Calculated properties

a cubic CdSe(110)/chalcopyrite CuAlTe2(110) stack was studied in r2SCAN+rVV10 with HSE06 band edges (remark: this method missed its lab check), where its conduction band offset (film relative to the substrate) equals -1.61 eV.
Within r2SCAN+rVV10 with HSE06 band edges, a trigonal SrMg2Bi2(0001)/cubic GaSb(110) stack is found to have a conduction band offset (film relative to the substrate) of 0.06 eV.
a cubic AlAs(110)/tetragonal CuInS2(110) stack was studied in r2SCAN+rVV10 with dielectric-dependent hybrid r2SCAN band edges (remark: this method missed its lab check), where its conduction band offset (film relative to the substrate) equals 1.07 eV.
Within r2SCAN+rVV10 with HSE06 band edges, a rocksaline MgMoN2(10-12)/cubic InAs(100) stack is found to have a conduction band offset (film relative to the substrate) of 1.11 eV.
Within r2SCAN+rVV10 with HSE06 band edges, a trigonal BaMg2Bi2(0001)/zinc-blende AlSb(110) stack is found to have a conduction band offset (film relative to the substrate) of -0.50 eV.
a cubic GaAs(110)/cubic GaP(110) stack was studied in r2SCAN+rVV10 (remark: this method missed its lab check), where its conduction band offset (film relative to the substrate) equals -0.33 eV.